DFT results

crystal & space group & method & electron effective mass [m_e] \\
\hline
NaGaSe2 & I-42d & HSE06 hybrid DFT & 0.23 \\